{"compound": "tetragonal K2MgSiTe4", "space_group": "I-42m", "method": "a calculation of effective masses (r2SCAN on HSE06's structure, without spin-orbit coupling)", "distance from the electrons' edge to the other spin's [eV]": 0.00, "electrons' distance to the next band at their edge [eV]": 2.07, "holes' least distance to the next band, among the states near their edge [eV]": 0.19, "hole mass in the lightest direction [mₑ]": 0.82, "hole mass in the heaviest direction [mₑ]": 1.92, "distance from the holes' edge to the other spin's [eV]": 0.00}